DFT results

crystal  symmetry  system  functional  remark  result
Ti3Ga2C2  No. 164  (0001) slab  r2SCAN meta-GGA  on (0001), next to Ga  dissociative adsorption barrier of gas-phase H2 (r2SCAN) 0.84 eV; transition-state energy ETS for dissociative adsorption of H2 (r²SCAN) 0.84 eV; adsorption energy ΔE_ads of H2 dissociated into neighboring fragments, calculated with r2SCAN -0.41 eV
Sc3Ir4Hg2  I4/mmm  (001) surface  r2SCAN meta-GGA  on (001), nearest to Hg  dissociative adsorption barrier of gas-phase H2 (r2SCAN) 1.52 eV; transition-state energy ETS for dissociative adsorption of H2 (r²SCAN) 1.52 eV; adsorption energy ΔE_ads of H2 dissociated into neighboring fragments, calculated with r2SCAN 1.36 eV
Cu3InTe4  No. 121  (102) slab  r2SCAN meta-GGA  on (102), nearest to Te  dissociative adsorption barrier of gas-phase H2 (r2SCAN) 0.829 eV
Pr5InAs4  No. 63  (010) slab  r2SCAN meta-GGA  on the Pr side of (010), next to In and Pr  dissociative adsorption barrier of gas-phase H2 (r2SCAN) 0.07 eV; ΔE‡_diss(H2*, r²SCAN) 0.17 eV; transition-state energy ETS for dissociative adsorption of H2 (r²SCAN) 0.07 eV
RbV4O10  No. 12  (001) slab  r2SCAN meta-GGA  on (001), next to O and V  dissociative adsorption barrier of gas-phase H2 (r2SCAN) 1.71 eV; transition-state energy ETS for dissociative adsorption of H2 (r²SCAN) 1.71 eV; adsorption energy ΔE_ads of H2 dissociated into neighboring fragments, calculated with r2SCAN 1.08 eV